Computed values

Task: estimate the r²SCAN result for Na₅ScO₂F₄ (P3̄m1, trigonal).
Answer: theoretical density 3.13 g/cm^3, energy relative to the most stable decomposition products 3 meV per atom and cohesive energy 4.55 eV/atom

Q: What does r²SCAN give for Na2TcF6 (P-3m1)?
A: The theoretical density is 3.71 g/cm^3, the energy relative to the most stable decomposition products is 85 meV per atom and the cohesive energy is 4.23 eV/atom.